First-principles data

Compound, Space group, Method, Result
PbCuF6, P-1, DFT (r2SCAN), C11 49.3 GPa; C12 -0.5 GPa; C13 27.6 GPa; C22 38.5 GPa; C23 22.6 GPa; C33 75.1 GPa
Sr6Sb2AsP, P21/c, r2SCAN+rVV10, C11 50.5 GPa; C12 28.4 GPa; C13 21.5 GPa; C22 67.4 GPa; C23 22.6 GPa; C33 53.0 GPa
Th3Si2, P4/mbm, DFT (r2SCAN), C11 163 GPa; C12 47.2 GPa; C13 69.2 GPa; C33 134 GPa; C44 69.2 GPa; C66 41.2 GPa
Fe2Ni9Ga, P4/mmm, DFT (r2SCAN), C11 293 GPa; C12 166 GPa; C13 166 GPa; C33 290 GPa; C44 143 GPa; C66 146 GPa
AlB12C2, Cm, DFT (r2SCAN), C44 225 GPa; C55 204 GPa; C66 183 GPa; C15 4.4 GPa; C25 14.1 GPa; C35 58.6 GPa
Sc4Mg3Bi, C2/m, DFT (r2SCAN), C11 92.4 GPa; C12 45.7 GPa; C13 22.6 GPa; C22 79.1 GPa; C23 34.8 GPa; C33 106 GPa
Y3Cu2Ga4, C2/m, DFT (r2SCAN), C11 166 GPa; C12 57.2 GPa; C13 33.4 GPa; C22 179 GPa; C23 54.6 GPa; C33 153 GPa
Ag2CuVTe4, P-42m, r2SCAN+rVV10 and r2SCAN, C11 44.7 GPa; C12 15.1 GPa; C13 17.0 GPa; C33 49.1 GPa; C44 11.4 GPa; C66 7.1 GPa